Computed values

## NiCr2Se4 (C2/m)
DFT-r2SCAN results
hull distance: 4 meV atom⁻¹
cohesion energy: 3.80 eV atom⁻¹
density: 6.04 g/cm^3